Calculated properties

According to r2SCAN+rVV10, glassy Ga2O3-In2O3-SnO2 (molar ratio 39.1:34.8:26.1) (remark: a learned potential made the glass) has a mass per unit volume of 6.116 g cm⁻³, an elastic modulus of 115.303 GPa, an average cation coordination number of 5.142, an avg. bond length of 2.032 Å and an E_form of -1.873 eV/atom.
According to r2SCAN, CeIr2 (space group No. 227) has a crystal density of 15.98 g cm⁻³, an energy relative to the most stable decomposition products of -96 meV/atom and a cohesive energy of the solid of 6.90 eV/atom.